Calculated properties

crystal; symmetry; functional; absolute value of the nuclear quadrupole coupling constant of bismuth [MHz]; maximum bismuth nuclear quadrupole resonance (NQR) frequency [MHz]; vanadium electric field gradient (V_zz) [×10²¹ V/m²]; asymmetry parameter of the electric field gradient at V; absolute value of the nuclear quadrupole coupling constant of vanadium [MHz]; maximum vanadium nuclear quadrupole resonance (NQR) frequency [MHz]
cesium bismuth vanadium chloride (CsBiVCl₆); No. 149; r2SCAN+U+rVV10; 51.7; 8.62; 0.098; 0.00; 0.123; 0.026